r2SCAN gives tetragonal InSc$_2$YN$_4$ in I$\bar{4}$m2 (-0.75% isotropic strain within the (001) plane) (remark: doubtful) a static dielectric constant κ of 58.0.
PBE predicts that InGa2Al3N6 in P3m1 (-1.6% biaxial strain in the (10-10) plane) has a static dielectric constant κ of 10.0.